Computed values

crystal & space group & theory & result \\
\hline
LaLuSe$_3$ & Pnma, no. 62 & DFT (PBEsol) & conventional cell volume (20 atoms) 527.6 Å³ \\
Li$_3$Ni$_2$MnO$_6$ & C2, no. 5 & r2SCAN+U & unit cell volume (Z = 2) 200.4 Å³ \\
AuPdNiGa & Pmmm, no. 47 & MACE-MPA-0 (machine-learned potential) & unit-cell volume 58.30 Å³; number of atoms in the cell 4 \\
MgHg2ZnS4 & I-42m & HSE06 hybrid DFT & unit cell volume 376.0 Å³; number of formula units Z 2 \\